DFT results

Q: What does r2SCAN meta-GGA give for orthorhombic Ca5YGe3 in Imm2?
A: The total magnetic moment is 0.00 μB per formula unit.

Q: What does HSE06 hybrid DFT give for triclinic Sr2IrBiO6 in P-1 (remark: not the ground state)?
A: The magnetic moment is 2.0 μB per formula unit.

Q: What does HSEsol give for tetragonal Co2B in I4/mcm?
A: The magnetic moment is 2.89 μB per formula unit.

Task: estimate the r2SCAN meta-GGA result for trigonal Sc6Sb2TeI6 in P-3m1.
Answer: total spin moment per formula unit 0.00 μB

Task: estimate the GGA-PBEsol result for rhombohedral ZrV2CrC4 in R3m (remark: another spin order may be lower).
Answer: magnetic moment 1.05 μB/formula unit

Task: estimate the GGA-PBEsol result for rhombohedral ZrFeNiPd3 in R3m (remark: another spin order may be lower).
Answer: total magnetic moment per formula unit 3.36 μB

Task: estimate the r²SCAN+U result for NaCo2Mo2O10H3 in C2/m.
Answer: net magnetisation per formula unit 0.00 μ_B

Task: estimate the r2SCAN meta-GGA result for tetragonal Ti2IrPt in P4/mmm.
Answer: magnetic moment 0.00 μB/formula unit

Q: What does r²SCAN+rVV10 give for Rb3AgHg2Cl9 in P-3m1?
A: The magnetic moment per formula unit is 0.00 μB.

Task: estimate the r²SCAN+U result for orthorhombic CaMnO3 in Cmcm.
Answer: net moment per formula unit 0.00 μB

Q: What does r²SCAN+U give for rhombohedral Ba8Ni3Ta4O24 in R-3m?
A: The magnetic moment is 0.00 μB/formula unit.

Q: What does r²SCAN+rVV10 give for orthorhombic CCl2F2 in Fdd2?
A: The net magnetic moment is 0.00 μB/formula unit.

Q: What does r²SCAN+rVV10 give for rock-salt SnSe in Fm-3m?
A: The net magnetic moment is 0.00 μB per formula unit.

Q: What does r2SCAN meta-GGA give for cubic WIrAl in F-43m?
A: The magnetic moment is 0.00 μB per formula unit.

Task: estimate the GGA-PBEsol result for tetragonal FeCuGa2 in P4/mmm (remark: another spin order may be lower).
Answer: net magnetic moment 1.55 μB per formula unit

Task: estimate the GGA-PBE result for cubic Ti2Fe12Ni9Si6 in Fm-3m (remark: another spin order may be lower).
Answer: net magnetic moment 22.74 μB per formula unit